Computed values

rhombohedral La<sub>2</sub>RhI<sub>2</sub> (R-3m) by PBE -> volume 38.1 Å³/atom